Calculated properties

With r2SCAN meta-GGA, we obtain for RuCuZn2 (Fm-3m) a unscreened plasma energy of free electrons of 5.09 eV, a lowest plasmon of 13.88 eV, a plasmonic quality −ε1/ε2 at 633 nm of 0.20, a sunlight absorbed by an opaque piece of 42 %, a daylight through a 10 nm film of 32 % and a mean interband ε2 from 800 to 2500 nm of 31.

With r2SCAN meta-GGA, we obtain for the (21-31) face of Zr₂Te (P-62m) a surface energy of 1.0 J/m2.

Calculations on C₈H₁₀Mn₃N₈O₁₀ (P2₁/c) with r2SCAN+rVV10 yield an elastic constant (C44) of 15.7 GPa, an elastic constant (C55) of 26.7 GPa, an elastic constant (C66) of 24.5 GPa, an elastic constant (C15) of 23.9 GPa, an elastic constant (C25) of 8.9 GPa and an elastic constant (C35) of 21.5 GPa.

Calculations on N on O's site in BaAs2O6 (C2/c) (site 8f at 0.18 0.38 0.04) with r2SCAN with HSE06 band edges yield a transition level below conduction band (+3/+2) of 4.57 eV, a transition level above valence band (0/-1) of 2.25 eV and a transition level below conduction band (0/-1) of 2.75 eV.